DFT results

Task: estimate the PET-MAD-S 1.6 (machine-learned potential) result for InAuCuBi [P3m1].
Answer: unit-cell volume 87.11 Å³ and number of formula units Z 1

Q: What does PBEsol give for chalcopyrite CuAlSe2 [I-42d]?
A: The conventional cell volume is 341.4 Å³ and the number of formula units Z is 4.

Task: estimate the r2SCAN result for PtAg2Cu3 [P2/m].
Answer: unit cell volume 84.16 Å³ and number of formula units Z 1

Task: estimate the PBEsol result for MgCd2Te3 [P3m1].
Answer: volume of the conventional unit cell 203.6 Å³, number of formula units Z 1 and volume per atom 33.94 Å³

Task: estimate the r²SCAN+rVV10 result for RbK2InAs2 [Ibam].
Answer: unit cell volume 831.1 Å³ and number of atoms in the cell 24

Task: estimate the PBEsol result for Mn2IrCo2PdGa2 [P4mm].
Answer: volume of the unit cell 102.2 Å³ and number of atoms in the cell 8

Task: estimate the r²SCAN+rVV10 result for Ba3Ge4Te [I4/mcm].
Answer: unit-cell volume 1060 Å³ and number of formula units Z 4

Q: What does r²SCAN+D3(BJ) give for SrAg2GaIn [Imm2]?
A: The cell volume V is 231.2 Å³, the number of atoms in the cell is 10 and the volume per atom is 23.12 Å³.

Q: What does PBE give for LaNiZn [P-62m]?
A: The unit-cell volume is 181.2 Å³, the number of atoms in the cell is 9 and the volume per atom is 20.13 Å³.

Q: What does PET-OMat-S (machine-learned potential) give for Ga5PSb4 [R3m]?
A: The unit-cell volume (hexagonal axes, 30 atoms) is 844.2 Å³ and the volume per atom is 28.14 Å³.

Task: estimate the r²SCAN+D4 result for Ga2CrTe3 [R3m].
Answer: volume of the unit cell (hexagonal axes, Z = 3) 484.4 Å³

Q: What does MS-PBEl give for CaY2TiO6 [R3]?
A: The unit cell volume (hexagonal axes, Z = 3) is 405.8 Å³.

Q: What does r²SCAN+D3(BJ)-ATM give for Y4SeS7 [P1]?
A: The unit cell volume is 277.7 Å³, the number of formula units Z is 1 and the volume per atom is 23.14 Å³.

Q: What does PBE give for Li6WO6 [R-3]?
A: The volume of the unit cell (hexagonal axes, Z = 3) is 391.2 Å³.

Q: What does TPSS give for Pb3Zr2TiO9 [Pm]?
A: The unit-cell volume (15 atoms) is 210.6 Å³.

Task: estimate the r2SCAN result for Ta2Ru3Ge2 [R3m].
Answer: cell volume V (hexagonal axes, Z = 3) 332.0 Å³

Task: estimate the PBEsol result for hexagonal close-packed Ta.
Answer: unit cell volume (2 atoms) 36.32 Å³ and volume per atom 18.16 Å³

Q: What does r2SCAN give for U4ON3 [Pm-3m]?
A: The unit-cell volume is 116.0 Å³, the number of formula units Z is 1 and the volume per atom is 14.50 Å³.

Task: estimate the r2SCAN result for Sn2ZnSe3 [P-3m1].
Answer: unit cell volume 146.0 Å³ and number of atoms in the cell 6

Task: estimate the PET-MAD-S 1.6 (machine-learned potential) result for ScSi2 [Cmcm].
Answer: unit-cell volume 203.9 Å³, number of formula units Z 4 and volume per atom 16.99 Å³

Task: estimate the PBEsol result for AlCu [P4/mmm].
Answer: unit-cell volume 26.03 Å³ and number of formula units Z 1

Task: estimate the r2SCAN result for Cs2Pd6B3 [P-3].
Answer: cell volume V 325.3 Å³ and number of formula units Z 1

Q: What does r2SCAN give for Li2PbGeTe4 [I-42m]?
A: The volume of the conventional unit cell (Z = 2) is 481.3 Å³.

Task: estimate the r²SCAN+U+rVV10 result for Ti2VO6 [P42/mnm].
Answer: conventional cell volume 183.2 Å³, number of formula units Z 2 and volume per atom 10.18 Å³